compound  space group  method  result
TlCuSO$_{5}$H  P2$_{1}$/m  r²SCAN+rVV10  F$_{vib}$ including zero-point energy at 50 K 102 meV/atom; F$_{vib}$ including zero-point energy at 100 K 99 meV/atom; F$_{vib}$ including zero-point energy at 200 K 86 meV/atom; F$_{vib}$ including zero-point energy at 298 K 65 meV/atom; F$_{vib}$ including zero-point energy at 600 K -28 meV/atom; F$_{vib}$ including zero-point energy at 1000 K -202 meV/atom
RbCO$_{2}$N$_{5}$  Cc  DFT (r2SCAN)  F$_{vib}$ including zero-point energy at 50 K 115 meV/atom; F$_{vib}$ including zero-point energy at 100 K 111 meV/atom; F$_{vib}$ including zero-point energy at 200 K 98 meV/atom; F$_{vib}$ including zero-point energy at 298 K 79 meV/atom; F$_{vib}$ including zero-point energy at 600 K -7 meV/atom; F$_{vib}$ including zero-point energy at 1000 K -167 meV/atom
CaCTeO5  Pbca  DFT (r2SCAN)  F$_{vib}$ including zero-point energy at 50 K 87 meV/atom; F$_{vib}$ including zero-point energy at 100 K 85 meV/atom; F$_{vib}$ including zero-point energy at 200 K 76 meV/atom; F$_{vib}$ including zero-point energy at 298 K 59 meV/atom; F$_{vib}$ including zero-point energy at 600 K -24 meV/atom; F$_{vib}$ including zero-point energy at 1000 K -186 meV/atom
Mg$_{2}$BiO$_{4}$  Fd$\bar{3}$m  DFT (r2SCAN)  F$_{vib}$ including zero-point energy at 50 K 61 meV/atom; F$_{vib}$ including zero-point energy at 100 K 59 meV/atom; F$_{vib}$ including zero-point energy at 200 K 50 meV/atom; F$_{vib}$ including zero-point energy at 298 K 34 meV/atom; F$_{vib}$ including zero-point energy at 600 K -54 meV/atom; F$_{vib}$ including zero-point energy at 1000 K -227 meV/atom
Sr2NI  R-3m  r²SCAN+rVV10  F$_{vib}$ including zero-point energy at 50 K 29 meV/atom; F$_{vib}$ including zero-point energy at 100 K 24 meV/atom; F$_{vib}$ including zero-point energy at 200 K 2 meV/atom; F$_{vib}$ including zero-point energy at 298 K -31 meV/atom; F$_{vib}$ including zero-point energy at 600 K -175 meV/atom; F$_{vib}$ including zero-point energy at 1000 K -425 meV/atom
NdPd2Si2  I4/mmm  DFT (r2SCAN)  F$_{vib}$ including zero-point energy at 50 K 34 meV/atom; F$_{vib}$ including zero-point energy at 100 K 30 meV/atom; F$_{vib}$ including zero-point energy at 200 K 12 meV/atom; F$_{vib}$ including zero-point energy at 298 K -17 meV/atom; F$_{vib}$ including zero-point energy at 600 K -147 meV/atom; F$_{vib}$ including zero-point energy at 1000 K -379 meV/atom
MgMnO3  R-3  r²SCAN+U  F$_{vib}$ including zero-point energy at 50 K 79 meV/atom; F$_{vib}$ including zero-point energy at 100 K 79 meV/atom; F$_{vib}$ including zero-point energy at 200 K 74 meV/atom; F$_{vib}$ including zero-point energy at 298 K 64 meV/atom; F$_{vib}$ including zero-point energy at 600 K -2 meV/atom; F$_{vib}$ including zero-point energy at 1000 K -144 meV/atom
NiMgP$_{2}$O$_{7}$  P$\bar{1}$  r²SCAN+U  F$_{vib}$ including zero-point energy at 50 K 94 meV/atom; F$_{vib}$ including zero-point energy at 100 K 93 meV/atom; F$_{vib}$ including zero-point energy at 200 K 87 meV/atom; F$_{vib}$ including zero-point energy at 298 K 75 meV/atom; F$_{vib}$ including zero-point energy at 600 K 6 meV/atom; F$_{vib}$ including zero-point energy at 1000 K -136 meV/atom
SrGa$_{2}$P$_{4}$O$_{14}$  P$\bar{1}$  DFT (r2SCAN)  F$_{vib}$ including zero-point energy at 50 K 95 meV/atom; F$_{vib}$ including zero-point energy at 100 K 93 meV/atom; F$_{vib}$ including zero-point energy at 200 K 86 meV/atom; F$_{vib}$ including zero-point energy at 298 K 73 meV/atom; F$_{vib}$ including zero-point energy at 600 K 2 meV/atom; F$_{vib}$ including zero-point energy at 1000 K -143 meV/atom
CuGaTe2  R3m  r²SCAN+rVV10  F$_{vib}$ including zero-point energy at 50 K 23 meV/atom; F$_{vib}$ including zero-point energy at 100 K 16 meV/atom; F$_{vib}$ including zero-point energy at 298 K -47 meV/atom; F$_{vib}$ including zero-point energy at 600 K -205 meV/atom; F$_{vib}$ including zero-point energy at 1000 K -475 meV/atom
Sn$_{2}$Ga$_{2}$Ca$_{3}$SiO$_{12}$  I4$_{1}$/acd  DFT (r2SCAN)  F$_{vib}$ including zero-point energy at 50 K 72 meV/atom; F$_{vib}$ including zero-point energy at 100 K 71 meV/atom; F$_{vib}$ including zero-point energy at 200 K 64 meV/atom; F$_{vib}$ including zero-point energy at 298 K 50 meV/atom; F$_{vib}$ including zero-point energy at 600 K -29 meV/atom; F$_{vib}$ including zero-point energy at 1000 K -189 meV/atom
Ti$_{2}$La$_{2}$O$_{7}$  C2/m  DFT (r2SCAN)  F$_{vib}$ including zero-point energy at 50 K 62 meV/atom; F$_{vib}$ including zero-point energy at 100 K 60 meV/atom; F$_{vib}$ including zero-point energy at 200 K 48 meV/atom; F$_{vib}$ including zero-point energy at 298 K 29 meV/atom; F$_{vib}$ including zero-point energy at 600 K -68 meV/atom; F$_{vib}$ including zero-point energy at 1000 K -252 meV/atom
beta-HgCu$_{2}$I$_{4}$  -  r²SCAN+rVV10  F$_{vib}$ including zero-point energy at 50 K 14 meV/atom; F$_{vib}$ including zero-point energy at 100 K 5 meV/atom; F$_{vib}$ including zero-point energy at 200 K -30 meV/atom; F$_{vib}$ including zero-point energy at 298 K -76 meV/atom; F$_{vib}$ including zero-point energy at 600 K -263 meV/atom; F$_{vib}$ including zero-point energy at 1000 K -571 meV/atom
Cd5Se4S  P3m1  r²SCAN+rVV10  F$_{vib}$ including zero-point energy at 50 K 23 meV/atom; F$_{vib}$ including zero-point energy at 100 K 16 meV/atom; F$_{vib}$ including zero-point energy at 200 K -11 meV/atom; F$_{vib}$ including zero-point energy at 298 K -50 meV/atom; F$_{vib}$ including zero-point energy at 600 K -212 meV/atom; F$_{vib}$ including zero-point energy at 1000 K -486 meV/atom
Mg$_{2}$BaO$_{3}$  Immm  DFT (r2SCAN)  F$_{vib}$ including zero-point energy at 50 K 60 meV/atom; F$_{vib}$ including zero-point energy at 100 K 58 meV/atom; F$_{vib}$ including zero-point energy at 200 K 49 meV/atom; F$_{vib}$ including zero-point energy at 298 K 32 meV/atom; F$_{vib}$ including zero-point energy at 600 K -58 meV/atom; F$_{vib}$ including zero-point energy at 1000 K -233 meV/atom
AgLaSrTe$_{2}$Se  Cmcm  r²SCAN+rVV10  F$_{vib}$ including zero-point energy at 50 K 17 meV/atom; F$_{vib}$ including zero-point energy at 100 K 10 meV/atom; F$_{vib}$ including zero-point energy at 200 K -20 meV/atom; F$_{vib}$ including zero-point energy at 298 K -62 meV/atom; F$_{vib}$ including zero-point energy at 600 K -234 meV/atom; F$_{vib}$ including zero-point energy at 1000 K -522 meV/atom
HfSeS  P3m1  r²SCAN+rVV10  F$_{vib}$ including zero-point energy at 50 K 32 meV/atom; F$_{vib}$ including zero-point energy at 100 K 28 meV/atom; F$_{vib}$ including zero-point energy at 200 K 9 meV/atom; F$_{vib}$ including zero-point energy at 298 K -21 meV/atom; F$_{vib}$ including zero-point energy at 600 K -156 meV/atom; F$_{vib}$ including zero-point energy at 1000 K -393 meV/atom
Pd$_{7}$Mn  Fm$\bar{3}$m  DFT (r2SCAN)  F$_{vib}$ including zero-point energy at 50 K 27 meV/atom; F$_{vib}$ including zero-point energy at 100 K 22 meV/atom; F$_{vib}$ including zero-point energy at 200 K 2 meV/atom; F$_{vib}$ including zero-point energy at 298 K -30 meV/atom; F$_{vib}$ including zero-point energy at 600 K -172 meV/atom; F$_{vib}$ including zero-point energy at 1000 K -419 meV/atom
Ba$_{5}$B$_{3}$O$_{9}$CN  C222$_{1}$  DFT (r2SCAN)  F$_{vib}$ including zero-point energy at 50 K 77 meV/atom; F$_{vib}$ including zero-point energy at 100 K 74 meV/atom; F$_{vib}$ including zero-point energy at 200 K 60 meV/atom; F$_{vib}$ including zero-point energy at 298 K 38 meV/atom; F$_{vib}$ including zero-point energy at 600 K -64 meV/atom; F$_{vib}$ including zero-point energy at 1000 K -251 meV/atom
Bi2SeS2  R-3m  r²SCAN+rVV10  F$_{vib}$ including zero-point energy at 50 K 23 meV/atom; F$_{vib}$ including zero-point energy at 100 K 16 meV/atom; F$_{vib}$ including zero-point energy at 200 K -10 meV/atom; F$_{vib}$ including zero-point energy at 298 K -47 meV/atom; F$_{vib}$ including zero-point energy at 600 K -206 meV/atom; F$_{vib}$ including zero-point energy at 1000 K -476 meV/atom
Mg$_{17}$Sr$_{2}$  P6$_{3}$/mmc  DFT (r2SCAN)  F$_{vib}$ including zero-point energy at 50 K 31 meV/atom; F$_{vib}$ including zero-point energy at 100 K 27 meV/atom; F$_{vib}$ including zero-point energy at 200 K 9 meV/atom; F$_{vib}$ including zero-point energy at 298 K -20 meV/atom; F$_{vib}$ including zero-point energy at 600 K -152 meV/atom; F$_{vib}$ including zero-point energy at 1000 K -387 meV/atom
AlGaMgSe$_{4}$  I$\bar{4}$  r²SCAN+rVV10  F$_{vib}$ including zero-point energy at 50 K 35 meV/atom; F$_{vib}$ including zero-point energy at 100 K 30 meV/atom; F$_{vib}$ including zero-point energy at 200 K 12 meV/atom; F$_{vib}$ including zero-point energy at 298 K -18 meV/atom; F$_{vib}$ including zero-point energy at 600 K -149 meV/atom; F$_{vib}$ including zero-point energy at 1000 K -383 meV/atom
FeAsTe  P21/c  DFT (r2SCAN)  F$_{vib}$ including zero-point energy at 50 K 38 meV/atom; F$_{vib}$ including zero-point energy at 100 K 36 meV/atom; F$_{vib}$ including zero-point energy at 200 K 21 meV/atom; F$_{vib}$ including zero-point energy at 298 K -3 meV/atom; F$_{vib}$ including zero-point energy at 600 K -120 meV/atom; F$_{vib}$ including zero-point energy at 1000 K -334 meV/atom
NbCrO$_{4}$  I4$_{1}$md  r²SCAN+U  F$_{vib}$ including zero-point energy at 50 K 73 meV/atom; F$_{vib}$ including zero-point energy at 100 K 72 meV/atom; F$_{vib}$ including zero-point energy at 200 K 65 meV/atom; F$_{vib}$ including zero-point energy at 298 K 52 meV/atom; F$_{vib}$ including zero-point energy at 600 K -24 meV/atom; F$_{vib}$ including zero-point energy at 1000 K -179 meV/atom
Fe$_{2}$Sr$_{3}$O$_{4}$Cl$_{2}$  I4/mmm  r²SCAN+U  F$_{vib}$ including zero-point energy at 50 K 43 meV/atom; F$_{vib}$ including zero-point energy at 100 K 40 meV/atom; F$_{vib}$ including zero-point energy at 200 K 26 meV/atom; F$_{vib}$ including zero-point energy at 298 K 2 meV/atom; F$_{vib}$ including zero-point energy at 600 K -113 meV/atom; F$_{vib}$ including zero-point energy at 1000 K -324 meV/atom
La4Ge3S12  R3c  DFT (r2SCAN)  F$_{vib}$ including zero-point energy at 50 K 37 meV/atom; F$_{vib}$ including zero-point energy at 100 K 33 meV/atom; F$_{vib}$ including zero-point energy at 200 K 15 meV/atom; F$_{vib}$ including zero-point energy at 298 K -14 meV/atom; F$_{vib}$ including zero-point energy at 600 K -142 meV/atom; F$_{vib}$ including zero-point energy at 1000 K -371 meV/atom
ordered Mg$_{0.5}$Hg$_{0.25}$Zn$_{0.25}$S  I$\bar{4}$2m  DFT (r2SCAN)  F$_{vib}$ including zero-point energy at 50 K 39 meV/atom; F$_{vib}$ including zero-point energy at 100 K 35 meV/atom; F$_{vib}$ including zero-point energy at 200 K 18 meV/atom; F$_{vib}$ including zero-point energy at 298 K -9 meV/atom; F$_{vib}$ including zero-point energy at 600 K -134 meV/atom; F$_{vib}$ including zero-point energy at 1000 K -358 meV/atom
KBaPO4  Pnma  DFT (r2SCAN)  F$_{vib}$ including zero-point energy at 50 K 71 meV/atom; F$_{vib}$ including zero-point energy at 100 K 69 meV/atom; F$_{vib}$ including zero-point energy at 200 K 55 meV/atom; F$_{vib}$ including zero-point energy at 298 K 34 meV/atom; F$_{vib}$ including zero-point energy at 600 K -65 meV/atom; F$_{vib}$ including zero-point energy at 1000 K -250 meV/atom
Sn$_{2}$Lu  Cmcm  DFT (r2SCAN)  F$_{vib}$ including zero-point energy at 50 K 17 meV/atom; F$_{vib}$ including zero-point energy at 100 K 10 meV/atom; F$_{vib}$ including zero-point energy at 200 K -19 meV/atom; F$_{vib}$ including zero-point energy at 298 K -60 meV/atom; F$_{vib}$ including zero-point energy at 600 K -230 meV/atom; F$_{vib}$ including zero-point energy at 1000 K -516 meV/atom
BaNb$_{2}$O$_{11}$P$_{2}$  R$\bar{3}$c  DFT (r2SCAN)  F$_{vib}$ including zero-point energy at 50 K 82 meV/atom; F$_{vib}$ including zero-point energy at 100 K 80 meV/atom; F$_{vib}$ including zero-point energy at 200 K 71 meV/atom; F$_{vib}$ including zero-point energy at 298 K 55 meV/atom; F$_{vib}$ including zero-point energy at 600 K -28 meV/atom; F$_{vib}$ including zero-point energy at 1000 K -190 meV/atom
RhYO$_{3}$  Pnma  DFT (r2SCAN)  F$_{vib}$ including zero-point energy at 50 K 65 meV/atom; F$_{vib}$ including zero-point energy at 100 K 64 meV/atom; F$_{vib}$ including zero-point energy at 200 K 55 meV/atom; F$_{vib}$ including zero-point energy at 298 K 39 meV/atom; F$_{vib}$ including zero-point energy at 600 K -46 meV/atom; F$_{vib}$ including zero-point energy at 1000 K -215 meV/atom
CuZrSi  Pnma  DFT (r2SCAN)  F$_{vib}$ including zero-point energy at 50 K 40 meV/atom; F$_{vib}$ including zero-point energy at 100 K 38 meV/atom; F$_{vib}$ including zero-point energy at 200 K 24 meV/atom; F$_{vib}$ including zero-point energy at 298 K 1 meV/atom; F$_{vib}$ including zero-point energy at 600 K -113 meV/atom; F$_{vib}$ including zero-point energy at 1000 K -322 meV/atom